First-principles data

| formula | symmetry | functional | V/N [Å³ per atom] |
|---|---|---|---|
| Bi2Sc4SeS | I-4m2 | hybrid DFT (HSE06) | 23.0 |
| Np5YP6 | C2/m | DFT (r2SCAN) | 23.8 |